1. AlZn<sub>2</sub>Ni<sub>3</sub> [P-3m1]: r2SCAN real part ε<sub>1</sub> of the complex permittivity for 633 nm light -5.2, imaginary permittivity ε″ at 633 nm 11
2. Ca<sub>2</sub>BiO<sub>6</sub>As [Cmc2<sub>1</sub>], tin dopant on a bismuth site (SnBi): HSE06 (+/0) defect level above the top of the valence band 2.13 eV, donor ionization energy (+/0) 2.40 eV, acceptor ionization energy (0/-) 2.41 eV, (0/-) defect level below the bottom of the conduction band 2.12 eV
3. ZrAg<sub>2</sub>F<sub>6</sub> [C2/c]: r2SCAN with spin–orbit coupling VB spin splitting 0.00 meV, valence-band spin-splitting constant 0.00 eV Å, spin splitting of the conduction band 0.00 meV, conduction-band spin-splitting coefficient α 0.00 eV Å
4. (10-10)-oriented Zr<sub>2</sub>GeN surface [P6<sub>3</sub>/mmc]: PBEsol E<sub>surf</sub> 1.56 J/m2
5. MgGa2SiN4 [I-42m], neutral Si vacancy, Si-rich: r2SCAN (remark: ends as another defect, in which one N atom has moved into the empty site) net magnetic moment change Δμ 0.0 Bohr magnetons
6. Sn<sub>3</sub>Co<sub>2</sub>Mn [Cmmm], +2% biaxial strain in the (100) plane, other dimensions held: HSE06 (remark: doubtful: it relaxed to a cell whose proportions differ from the given one's by over 8%) net magnetization 1.22 μB per atom
7. SnAg<sub>2</sub>BaSe<sub>2</sub>S<sub>2</sub> [C2]: r2SCAN+rVV10 C<sub>44</sub> 18.7 GPa, C<sub>55</sub> 20.5 GPa, C<sub>66</sub> 15.9 GPa, C<sub>15</sub> -9.8 GPa, C<sub>25</sub> -7.9 GPa, C<sub>35</sub> -11.0 GPa
8. ZnPb<sub>3</sub>Se<sub>3</sub>Te [Pmm2]: WC calculated E<sub>g</sub> (direct) 0.377 eV
9. Au(111) (Fm-3m)/Si<sub>2</sub>N<sub>2</sub>O(010) (Cmc2<sub>1</sub>): r2SCAN+rVV10 (remark: this method failed a lab check: work of separation) work of separation per unit area 1.23 J/m2
10. Sr5Ge2P6 [Pbam]: r2SCAN+rVV10 energy above the ground-state hull 48 meV per atom, cohesive energy of the solid 4.02 eV per atom, mass density 3.88 g/cm³
11. C<sub>11</sub>H<sub>10</sub>ClCuN<sub>3</sub>O<sub>2</sub> [P-1]: r2SCAN+rVV10 energy separation between the spin-up and spin-down valence band maxima 0.17 eV, absolute difference between majority- and minority-spin CBM energies 1.55 eV
12. Ga<sub>3</sub>AuAg<sub>4</sub>Sr<sub>2</sub> [P-4m2]: r2SCAN mean net atomic charge of Sr from Bader analysis 1.43 e, mean net atomic charge of Ag from Bader analysis -0.52 e, mean net atomic charge of Au from Bader analysis -0.71 e, mean net atomic charge of Ga from Bader analysis -0.03 e
13. HfTiF6 [R-3m]: r2SCAN+U shifted to the HSE06 gap photon energy hν at the 10 per micron onset of direct absorption 3.24 eV, direct contribution to the absorption coefficient at 589 nm 0.00 per μm, photovoltaic efficiency limit of a 0.5 μm film from direct optical transitions 5.2 %
14. Co<sub>5</sub>Ti [Cmmm]: r2SCAN color coordinate L* 81, a* 0.00, CIELAB b* (+ yellow, − blue) -2, colour coordinate C* (CIELAB) 3
15. VCaB<sub>4</sub> [P6/mmm]: r2SCAN unscreened Drude ħω_p 3.79 eV, lowest of the three principal unscreened plasma energies 2.54 eV, lowest plasmon frequency 7.26 eV, α<sub>s</sub> (opaque sample) 48 %, visible light transmission (VLT) through a 10 nm film 32 %, width of the hyperbolic frequency range 0.00 eV
16. IrLiNa<sub>2</sub>Br<sub>6</sub> [P-3m1]: PBEsol min. optical phonon freq. at Γ (imag. as negative) -52.28 cm⁻¹, average electronic part of the relative permittivity 3.468, direction-averaged n(0) 1.862, birefringence n<sub>∥</sub> − n<sub>⊥</sub> relative to the optic axis -0.065
17. ordered ScSi<sub>0.5</sub>Ge<sub>0.5</sub>Se<sub>3</sub> [R3], -3% biaxial strain in the (0001) plane: MACE-MPA-0+D3(BJ) (machine-learned potential) (remark: without LO-TO splitting) highest-frequency Γ mode without LO–TO splitting 446 cm⁻¹
18. SnBr4 [P21/c]: r2SCAN+rVV10 enthalpy of formation -0.74 eV per atom; vs observed: formation enthalpy = -377.4 kJ/mol (monoclinic)
19. HfZr3O8 [I-42m], Hf 4f core level, reference: hafnium, in space group 194: r2SCAN core-electron binding energy (CEBE) measured from the VB top 14.12 eV, XPS binding energy shift -0.08 eV, initial-state contribution to the core-level shift -1.92 eV, relaxation contribution to the binding energy shift 1.84 eV
20. Pd<sub>4</sub>TiHf<sub>2</sub>As<sub>4</sub> [Pm]: HSE06 with spin–orbit coupling zero-doping Seebeck coefficient at 300 K in the third most conductive principal direction -15 μV K⁻¹, zero-doping Seebeck coefficient at 600 K in the third most conductive principal direction -12 μV K⁻¹, zero-doping Seebeck coefficient at 900 K in the third most conductive principal direction -11 μV K⁻¹
21. rock-salt CaTe [Fm-3m]: r2SCAN+rVV10 mean on-site interatomic force constant (IFC) for Ca 64 N/m, mean on-site interatomic force constant (IFC) for Te 74 N/m
22. In<sub>5</sub>Zr<sub>6</sub>Hf [P2/m]: r2SCAN Drude plasma frequency 2.23 eV, Fermi-surface rms average of v<sub>F</sub> 2.27 ×10⁵ m/s, bulk resistivity × electron mean free path 24.0 ×10⁻¹⁶ Ω m², lowest free-carrier plasma energy 1.99 eV, Drude plasma energy (maximum over directions) 2.51 eV, ρλ product along the best axis 20.8 ×10⁻¹⁶ Ω m²
23. ZrPa<sub>3</sub>La<sub>4</sub>N<sub>8</sub> [R-3m]: r2SCAN electronic density of states N(E<sub>F</sub>) with SO coupling 0.40 per eV per atom
24. SrZrSi3O9 [P-6c2], electrons: r2SCAN with spin–orbit coupling (PF/τ)_max (300 K, abs(S) ≥ 100 μV/K) 2.9 ×10¹⁰ W/(m K² s)